Calculated properties

compound	symmetry	theory	result
Cs2PdC2	P-3m1, No. 164	r2SCAN	electronic part of the relative permittivity (ε_el) 4.81; index of refraction 2.19; linear birefringence 0.715; R (below E_g) 0.139; α_el 19.7 Å³ per formula unit; highest polar LO phonon frequency 505 cm^-1
TaNb2O7F	Cmmm	HSE06	electronic part of the relative permittivity (ε_el) 5.22; index of refraction 2.28; linear birefringence 0.479; R (below E_g) 0.153; α_el 18.5 Å³ per formula unit
Hg8Mo3O13	P2/c, No. 13	r2SCAN	electronic part of the relative permittivity (ε_el) 6.62
Ba2Mn(BO3)2	R-3m, No. 166	r2SCAN+U and HSE06	electronic part of the relative permittivity (ε_el) 3.33; ionic dielectric constant 9.59; index of refraction 1.82; linear birefringence 0.118; R (below E_g) 0.085; α_el 14.9 Å³ per formula unit
Mg3MnO2(BO3)2	C2/m	r2SCAN+U and HSE06	electronic part of the relative permittivity (ε_el) 3.85; ionic dielectric constant 6.08; index of refraction 1.96; linear birefringence 0.290; R (below E_g) 0.106; α_el 15.2 Å³ per formula unit
BaMg2Al2N4	Cm, No. 8	HSE06	electronic part of the relative permittivity (ε_el) 4.99; index of refraction 2.23; linear birefringence 0.062; R (below E_g) 0.146; α_el 15.7 Å³ per formula unit
ZnNiTiO4	Imma	HSE06	electronic part of the relative permittivity (ε_el) 4.58; index of refraction 2.14; linear birefringence 0.152; R (below E_g) 0.132; α_el 9.64 Å³ per formula unit
ZrP2S6	P42/m	HSE06	electronic part of the relative permittivity (ε_el) 5.32; index of refraction 2.31; linear birefringence 0.353; R (below E_g) 0.156; α_el 31.1 Å³ per formula unit